| Compound | Theory | Gibbs energy of GB segregation [eV] | Strongest segregation energy [eV] | Volume increase per atom of solute in solid solution [Å3] |
|---|---|---|---|---|
| Tl in hcp Co at 400 K | r2SCAN meta-GGA | -0.598 | -0.724 | 11.521 |
| Al(Ag) alloy at 500 K | r2SCAN meta-GGA | -0.221 | -0.273 | 1.89 |
| Au(Zn) alloy at 450 K | r2SCAN meta-GGA | -0.154 | -0.131 | -3.259 |